Task: estimate the PET-OMat-S (machine-learned potential) result for Ti5MoRh4 intermetallic (space group P4/mmm, tetragonal).
Answer: cell volume 151.4 Å³ and number of atoms in the cell 10